DFT results

Compound; Symmetry; Case; Theory; Remark; Result
Ba2TeSe; R-3m; (10-11) surface, ending in half a plane of Te over Ba, from the bulk band edges; HSE06 hybrid DFT; -; surface IP 5.31 eV
rhombohedral yttrium platinum telluride (Y2PtTe); R3m, rhombohedral; -; PET-OMAD-S (machine-learned potential); -; average volume per atom 26.2 Å³ per atom
rhombohedral Ag-Ga-Al compound Ag2Ga3Al6; R-3m, rhombohedral; -; r2SCAN meta-GGA; -; "spectral width of the indefinite-permittivity range 0.00 eV; average interband ε₂ between 800 and 2500 nm 102"
rhombohedral barium chromium sulfide (Ba3Cr2S6); R-3c, rhombohedral; -; r2SCAN meta-GGA; -; "average phonon frequency of the Ba atoms 88 cm-1; average phonon frequency of the Cr atoms 207 cm-1; average phonon frequency of the S atoms 221 cm-1"
RbPrS2; R-3m; -; r2SCAN+rVV10; -; "root-mean-square displacement of rubidium along the c axis at 298 K 0.112 Å; rms displacement of Rb perpendicular to c at 298 K 0.132 Å; root-mean-square displacement of praseodymium along the c axis at 298 K 0.101 Å; rms displacement of Pr perpendicular to c at 298 K 0.084 Å; root-mean-square displacement of sulfur along the c axis at 298 K 0.099 Å; rms displacement of S perpendicular to c at 298 K 0.096 Å"
8H-Ba2CrTaO6; -; -; r2SCAN+U; -; magnitude of ms(Cr) with SOC 2.35 μ_B
orthorhombic V-Rh-Ga compound V5Rh6Ga; Immm, orthorhombic; -; r2SCAN meta-GGA; -; "C44 135 GPa; C55 162 GPa; C66 124 GPa"
LiPbF3; R3c; (02-21) surface; r2SCAN meta-GGA; -; surface energy γ 0.52 J/m^2
hexagonal magnesium ruthenium oxide (MgRuO3); P6_322, hexagonal; -; PBEsol+DMFT; -; "maximum PM-phase persistent d-shell moment 0.836 μ_B; instantaneous d-shell moment (maximum over sites) 1.667 μ_B; quasiparticle mass enhancement factor m*/mb 2.033"
hexagonal scandium ruthenium silicide (ScRuSi); P-62m, hexagonal; -; r2SCAN meta-GGA; -; "ε2^inter(0.5 eV) 5.5; ε2^inter(0.75 eV) 6.9; ε2^inter(1 eV) 28; ε2^inter(1.25 eV) 24; ε2^inter(1.5 eV) 23; ε2^inter(2 eV) 24"
L12 NbRh3; -; sodium-on-niobium substitution, 25% Na; r2SCAN meta-GGA; -; mean density of states in a window of roughly ±0.4 eV centred on EF 0.807 states/eV per atom
tetragonal scandium niobium rhodium boride (Sc2NbRh5B2); P4/mbm, tetragonal; -; r2SCAN meta-GGA; -; "n(B 2p) per atom summed over filled states 2.5; centroid of the occupied B 2p PDOS (EF = 0) -4.63 eV"
orthorhombic cesium technetium oxide (Cs2TcO4); Pnma, orthorhombic; -; r2SCAN meta-GGA; -; net spin moment 0.00 μB per atom
rhombohedral Y-Zr-Zn compound Y2Zr3Zn2; R3m, rhombohedral; -; r2SCAN meta-GGA; -; "color coordinate L* 81; CIELAB red-green coordinate a* -1; CIE b* 2; chroma in the CIE L*a*b* colour space 2"
cubic Zr-Ni-In compound ZrNi4In; F-43m, cubic; (111) slab; RPBE; -; "adsorption energy of atomic nitrogen at the GGA-RPBE level -0.39 eV; adsorption energy of atomic oxygen at the GGA-RPBE level -0.36 eV; RPBE adsorption energy of N relative to that of O -0.03 eV"
defect chalcopyrite zinc thiogallate; -; at 300 K; r2SCAN meta-GGA; -; "lattice thermal conductivity κL in the a direction 14 W/(m K); κL along b 14 W/(m K); lattice part of the thermal conductivity along c 18 W/(m K)"
MnFe2Pt3; P4/mmm; -; LDA (VWN); not the ground state; computed energy band gap 0.00 eV
Cs8Fe2O7; P21/c; -; r2SCAN+U; -; "average volume of cesium atoms by Bader partitioning 34.4 Å3; average volume of iron atoms by Bader partitioning 9.9 Å3; average volume of oxygen atoms by Bader partitioning 17.9 Å3"
BaCu5AgP2; P4/mmm; -; r2SCAN meta-GGA; -; "ε2^inter(3 eV) 9.7; ε2^inter(5 eV) 6.2"
PdPt3Ag2; P-3m1; -; r2SCAN meta-GGA; -; "ε2^inter(3 eV) 11; ε2^inter(5 eV) 5.0"
cubic yttrium oxide; -; germanium-on-yttrium substitution adjacent to a calcium-on-yttrium substitution; HSE06 hybrid DFT; -; "metastable (−1/0) thermodynamic transition level above the valence band edge 4.48 eV; metastable (−1/0) thermodynamic transition level below the conduction band edge 1.18 eV; metastable (−2/−1) thermodynamic transition level above the valence band edge 3.41 eV; metastable (−2/−1) thermodynamic transition level below the conduction band edge 2.24 eV"
tetragonal titanium molybdenum silicide (TiMo5Si2); P-4m2, tetragonal; -; r2SCAN meta-GGA; -; average volume per atom 14.6 Å³ per atom
CsInCl2; R-3m; on the lattice of CsInBr2; r2SCAN meta-GGA; -; "lowest zone-center optical phonon frequency (negative if imaginary) -36.97 cm-1; mean clamped-ion dielectric constant 2.924; mean long-wavelength refractive index 1.710; Δn (ne − no) -0.060"
triclinic barium bismuth antimonide (BaBi3Sb); P-1, triclinic; -; r2SCAN+rVV10; -; "shortest Sb–Sb bond length 2.92 Å; shortest Bi–Sb bond length 3.03 Å; shortest Bi–Bi bond length 3.11 Å; shortest Ba–Sb bond length 3.49 Å"